{"formula": "MnSe", "sg": "P6₃/mmc", "xc": "PBE", "remark": "not the ground state", "total magnetic moment per formula unit [μB]": 4.14}
{"formula": "CaPdF₆", "sg": "R3̄", "xc": "r²SCAN", "total magnetic moment [μB/formula unit]": 0.00}
{"formula": "Heusler Ni2MnSn", "sg": "Fm-3m", "xc": "RPBE", "magnetic moment [μB/formula unit]": 4.12}
{"formula": "CsInBr₄", "sg": "Pnma", "xc": "r²SCAN+rVV10", "net magnetic moment [μB/formula unit]": 0.00}
{"formula": "RbLiLa₂S₄", "sg": "R3̄m", "xc": "r²SCAN+rVV10", "magnetic moment [μB/formula unit]": 0.00}
{"formula": "BaCa₂CuSi₂O₈", "sg": "P3̄m1", "xc": "HSE06", "remark": "another spin order may be lower", "net magnetic moment [μB per formula unit]": 1.00}
{"formula": "cubic Laves phase MgZn₂", "xc": "PBEsol", "magnetic moment per formula unit [μB]": 0.00}
{"formula": "LaCuPuS₄", "sg": "P1̄", "xc": "r²SCAN", "M_tot [μB per formula unit]": 5.00}
{"formula": "K2NiF4-type K₂MgF₄", "xc": "r²SCAN+rVV10", "total spin moment [μB/formula unit]": 0.00}
{"formula": "WCo2", "sg": "Fd-3m", "xc": "r²SCAN", "remark": "another spin order may be lower", "magnetic moment per formula unit [μB]": 3.88}
{"formula": "Li8TeO6", "sg": "R-3", "xc": "r²SCAN", "magnetic moment [μB per formula unit]": 0.00}
{"formula": "BaMg₂Zn₃", "sg": "Cmcm", "xc": "r²SCAN", "M_tot per f.u. [μB]": 0.00}
{"formula": "BaVSi₂O₇", "sg": "I4/m", "xc": "r²SCAN+U", "magnetic moment [μB/formula unit]": 0.00}
{"formula": "Li₃Co₅Fe₂Se₁₀", "sg": "P4̄m2", "xc": "r²SCAN", "net moment per formula unit [μB]": 0.00}
{"formula": "VNi2Ga2", "sg": "P-3m1", "xc": "PBEsol", "magnetic moment per formula unit [μB]": 1.18}
{"formula": "Sr₂TmTaO₆", "sg": "P2₁/c", "xc": "r²SCAN", "remark": "4f moments left out", "magnetic moment [μB/formula unit]": 0.00}
{"formula": "SbAs", "sg": "P2/m", "xc": "r²SCAN", "total magnetic moment per formula unit [μB]": 0.00}
{"formula": "BaLaTaVO6", "sg": "P1", "xc": "r²SCAN", "total magnetic moment per formula unit [μB]": 0.00}
{"formula": "C8H4CuN4NiS4", "sg": "P42/mmc", "xc": "r²SCAN+rVV10", "magnetic moment per formula unit [μB]": 0.98}
{"formula": "Mn₂V₂O₇", "sg": "Fdd2", "xc": "r²SCAN", "magnetic moment per formula unit [μB]": 0.00}
{"formula": "TlAgS", "sg": "Pnma", "xc": "r²SCAN", "magnetic moment [μB/formula unit]": 0.00}
{"formula": "TiFe₂Al₅", "sg": "I4/mmm", "xc": "r²SCAN", "net magnetic moment [μB/formula unit]": 4.46}
{"formula": "NiAgIn₄", "sg": "P4/mmm", "xc": "r²SCAN", "magnetic moment [μB/formula unit]": 0.00}
{"formula": "Ga₁₀WO₁₅Se₂", "sg": "Pm", "xc": "HSE06+D3", "total spin moment per formula unit [μB]": 0.00}